{"compound": "RbScS2", "space_group": "#166", "method": "LDA", "wavenumber of the lowest-lying optical phonon at the Brillouin zone centre (negative if imaginary) [cm^-1]": 95.38}
{"compound": "Ga2Al2N3Sb", "space_group": "#8", "method": "LDA", "wavenumber of the lowest-lying optical phonon at the Brillouin zone centre (negative if imaginary) [cm^-1]": 63.05}
{"compound": "CdZn2STe2", "space_group": "I-4m2", "system": "+3% uniaxial strain along [001], other dimensions held", "method": "vdW-DF-C09", "wavenumber of the lowest-lying optical phonon at the Brillouin zone centre (negative if imaginary) [cm^-1]": 31.28}
{"compound": "Sc2PdCu", "space_group": "#123", "method": "r²SCAN", "wavenumber of the lowest-lying optical phonon at the Brillouin zone centre (negative if imaginary) [cm^-1]": 107.8}
{"compound": "ordered Mg0.5Zn0.5SnAs2", "space_group": "#82", "method": "r²SCAN", "wavenumber of the lowest-lying optical phonon at the Brillouin zone centre (negative if imaginary) [cm^-1]": 65.30}
{"compound": "Sc2SnSi3O11", "space_group": "P1", "method": "SevenNet-l3i5+D3(BJ) (machine-learned potential)", "wavenumber of the lowest-lying optical phonon at the Brillouin zone centre (negative if imaginary) [cm^-1]": 58.49}
{"compound": "RbYS2", "space_group": "#166", "method": "LDA", "wavenumber of the lowest-lying optical phonon at the Brillouin zone centre (negative if imaginary) [cm^-1]": 86.07}
{"compound": "Zr2PdSb3", "space_group": "#115", "system": "+3% biaxial strain in the (001) plane, other dimensions held", "method": "GGA-PBEsol", "wavenumber of the lowest-lying optical phonon at the Brillouin zone centre (negative if imaginary) [cm^-1]": 55.90}
{"compound": "ordered Sc0.2Ga0.4Al0.4N", "space_group": "#160", "system": "-1% biaxial strain in the (0001) plane", "method": "HSE12", "wavenumber of the lowest-lying optical phonon at the Brillouin zone centre (negative if imaginary) [cm^-1]": 62.20}
{"compound": "TlHSiF6", "space_group": "#1", "method": "GGA-PBEsol", "wavenumber of the lowest-lying optical phonon at the Brillouin zone centre (negative if imaginary) [cm^-1]": 39.46, "average electronic part of the relative permittivity": 2.068, "directionally averaged long-wavelength refractive index": 1.438}
{"compound": "InAl2P2Sb", "space_group": "#8", "system": "-1.2% uniaxial strain along [100]", "method": "GGA-PBEsol", "wavenumber of the lowest-lying optical phonon at the Brillouin zone centre (negative if imaginary) [cm^-1]": 62.92, "Tr(κL)/3 at 300 K [W/m-K]": 18.31, "isotropic average of the lattice thermal conductivity tensor at 300 K in the absence of isotopic disorder [W/m-K]": 18.43}
{"compound": "LiGaSn", "space_group": "Fmmm", "method": "GGA-PBEsol", "wavenumber of the lowest-lying optical phonon at the Brillouin zone centre (negative if imaginary) [cm^-1]": 59.07, "λep": 0.670, "electron mean free path at 300 K [nm]": 6.047}
{"compound": "ScTlS2", "space_group": "#166", "method": "MACE-MPA-0 (machine-learned potential)", "wavenumber of the lowest-lying optical phonon at the Brillouin zone centre (negative if imaginary) [cm^-1]": 42.08}
{"compound": "SiC", "space_group": "#12", "system": "-1.2% uniaxial strain along [100]", "method": "PET-OMat-S (machine-learned potential)", "wavenumber of the lowest-lying optical phonon at the Brillouin zone centre (negative if imaginary) [cm^-1]": 214.8}
{"compound": "Sn3MgO4", "space_group": "#38", "method": "r2SCAN+rVV10", "wavenumber of the lowest-lying optical phonon at the Brillouin zone centre (negative if imaginary) [cm^-1]": 84.76}
{"compound": "ordered Cd0.5Zn0.5O", "space_group": "#122", "method": "GGA-PBEsol", "wavenumber of the lowest-lying optical phonon at the Brillouin zone centre (negative if imaginary) [cm^-1]": 85.82}
{"compound": "Ni2CuSn", "space_group": "Fm-3m", "method": "LDA", "wavenumber of the lowest-lying optical phonon at the Brillouin zone centre (negative if imaginary) [cm^-1]": 164.8}
{"compound": "RuRhPtAl3", "space_group": "Amm2", "system": "-3% biaxial strain in the (001) plane", "method": "r²SCAN", "wavenumber of the lowest-lying optical phonon at the Brillouin zone centre (negative if imaginary) [cm^-1]": 115.7}
{"compound": "Cd2SSe", "space_group": "I41/amd", "system": "-1.5% biaxial strain in the (001) plane", "method": "GGA-PBEsol", "wavenumber of the lowest-lying optical phonon at the Brillouin zone centre (negative if imaginary) [cm^-1]": 50.00}
{"compound": "Ti3MoIr2", "space_group": "#65", "system": "-0.5% biaxial strain in the (001) plane", "method": "MACE-MPA-0 (machine-learned potential)", "wavenumber of the lowest-lying optical phonon at the Brillouin zone centre (negative if imaginary) [cm^-1]": 86.56}
{"compound": "Cs2AgRhCl6", "space_group": "#164", "system": "-2% biaxial strain in the (10-10) plane", "method": "GGA-PBEsol", "wavenumber of the lowest-lying optical phonon at the Brillouin zone centre (negative if imaginary) [cm^-1]": 40.52, "average electronic part of the relative permittivity": 3.560, "directionally averaged long-wavelength refractive index": 1.887}
{"compound": "MgAgF4", "space_group": "#14", "method": "HSE06", "wavenumber of the lowest-lying optical phonon at the Brillouin zone centre (negative if imaginary) [cm^-1]": -378.8}
{"compound": "CdLuAlSe3Te", "space_group": "#1", "method": "MACE-MPA-0 (machine-learned potential)", "wavenumber of the lowest-lying optical phonon at the Brillouin zone centre (negative if imaginary) [cm^-1]": 41.54}
{"compound": "PtAu4", "space_group": "#87", "method": "GGA-PBEsol", "wavenumber of the lowest-lying optical phonon at the Brillouin zone centre (negative if imaginary) [cm^-1]": 83.30}